tetragonal Mg2Pt9Sn in P4/mmm | r2SCAN | 5d-projected electron count per Pt site in the occupied bands 9.0 | platinum 5d band centre (filled states only, Fermi level at zero) -3.30 eV | 5s-projected electron count per Sn site in the occupied bands 1.5 | tin 5s band centre (filled states only, Fermi level at zero) -7.75 eV | 5p-projected electron count per Sn site in the occupied bands 2.5 | tin 5p band centre (filled states only, Fermi level at zero) -5.19 eV